Computed values

r²SCAN predicts that GaSr2Si3 in Fmmm, #69 has an energy above hull of 30 meV/atom, a cohesive energy of 3.86 eV/atom, a states at Fermi level of 0.44 per eV per atom, an unenhanced Sommerfeld coefficient of 6.18 mJ/(mol K²) and a density of 3.94 g/cm³.
r²SCAN predicts that EuNiGe3 in I4mm has an energy above hull of 0.0 meV/atom, a cohesive energy of 4.23 eV/atom, a states at Fermi level of 0.42 per eV per atom, an unenhanced Sommerfeld coefficient of 4.95 mJ/(mol K²) and a density of 7.75 g/cm³.
r²SCAN predicts that Ga2HgLi8 in R-3m, #166 has an energy above hull of 10 meV/atom, a cohesive energy of 1.98 eV/atom, a states at Fermi level of 0.35 per eV per atom, an unenhanced Sommerfeld coefficient of 9.0 mJ/(mol K²), a density of 3.68 g/cm³ and a formation energy with spin-orbit coupling of -0.287 eV/atom.
r²SCAN predicts that Ti4ZnGa5 in P4/m has an energy above hull of 24 meV/atom, a cohesive energy of 3.91 eV/atom, a states at Fermi level of 0.53 per eV per atom, an unenhanced Sommerfeld coefficient of 12.4 mJ/(mol K²) and a density of 6.51 g/cm³.
r²SCAN predicts that Au3CuTi4 in P4mm, #99 has an energy above hull of 18 meV/atom, a cohesive energy of 4.50 eV/atom, a states at Fermi level of 0.51 per eV per atom, an unenhanced Sommerfeld coefficient of 9.60 mJ/(mol K²), a density of 10.84 g/cm³ and a formation energy with spin-orbit coupling of -0.408 eV/atom.
r²SCAN predicts that Ni9Cr2Nb in P4/mmm, #123 has an energy above hull of 25 meV/atom, a cohesive energy of 4.68 eV/atom, a states at Fermi level of 0.55 per eV per atom, an unenhanced Sommerfeld coefficient of 15.6 mJ/(mol K²) and a density of 8.80 g/cm³.
r²SCAN gives Ru2Mg3La3 in C2/m, #12 an energy above hull of 45 meV/atom, a cohesive energy of 3.89 eV/atom, a states at Fermi level of 0.82 per eV per atom, an unenhanced Sommerfeld coefficient of 15.44 mJ/(mol K²) and a density of 5.56 g/cm³.
r2SCAN+rVV10 predicts that ZrPu3K4S8 in R-3m, #166 has an energy above hull of 11 meV/atom, a cohesive energy of 4.75 eV/atom, a states at Fermi level of 0.53 per eV per atom, an unenhanced Sommerfeld coefficient of 20.0 mJ/(mol K²), a density of 4.99 g/cm³ and a formation energy with spin-orbit coupling of -1.898 eV/atom.
r²SCAN predicts that Cu2Ni3Y in P6/mmm, #191 has an energy above hull of 6 meV/atom, a cohesive energy of 4.56 eV/atom, a states at Fermi level of 0.65 per eV per atom, an unenhanced Sommerfeld coefficient of 9.18 mJ/(mol K²) and a density of 7.95 g/cm³.
r2SCAN+rVV10 gives NpTl5S4 in C2/m, #12 an energy above hull of 29 meV/atom, a cohesive energy of 3.73 eV/atom, a states at Fermi level of 0.19 per eV per atom, an unenhanced Sommerfeld coefficient of 4.4 mJ/(mol K²), a density of 8.01 g/cm³ and a formation energy with spin-orbit coupling of -0.763 eV/atom.
r²SCAN gives In2Au3Pd2 in C2/m, #12 an energy above hull of 15 meV/atom, a cohesive energy of 3.66 eV/atom, a states at Fermi level of 0.28 per eV per atom, an unenhanced Sommerfeld coefficient of 4.55 mJ/(mol K²), a density of 13.93 g/cm³ and a formation energy with spin-orbit coupling of -0.340 eV/atom.
r²SCAN gives HfZrMoNi in F-43m an energy above hull of 107 meV/atom, a cohesive energy of 5.78 eV/atom, a states at Fermi level of 0.49 per eV per atom, an unenhanced Sommerfeld coefficient of 4.68 mJ/(mol K²), a density of 10.29 g/cm³ and a formation energy with spin-orbit coupling of -0.198 eV/atom.
r²SCAN gives IrZn2 in I4/mmm an energy above hull of 68 meV/atom, a cohesive energy of 3.58 eV/atom, a states at Fermi level of 0.23 per eV per atom, an unenhanced Sommerfeld coefficient of 1.62 mJ/(mol K²), a density of 13.15 g/cm³ and a formation energy with spin-orbit coupling of -0.210 eV/atom.
r²SCAN predicts that Zn2Au8Mn in C2/m, #12 has an energy above hull of 9 meV/atom, a cohesive energy of 3.23 eV/atom, a states at Fermi level of 0.24 per eV per atom, an unenhanced Sommerfeld coefficient of 6.3 mJ/(mol K²), a density of 15.91 g/cm³ and a formation energy with spin-orbit coupling of -0.190 eV/atom.
r²SCAN predicts that FeRhAl2 in I4/mmm has an energy above hull of 30 meV/atom, a cohesive energy of 5.00 eV/atom, a states at Fermi level of 0.23 per eV per atom, an unenhanced Sommerfeld coefficient of 2.12 mJ/(mol K²) and a density of 6.81 g/cm³.
r²SCAN gives Al7La6 in R-3m, #166 an energy above hull of 66 meV/atom, a cohesive energy of 4.17 eV/atom, a states at Fermi level of 0.57 per eV per atom, an unenhanced Sommerfeld coefficient of 17.6 mJ/(mol K²) and a density of 5.17 g/cm³.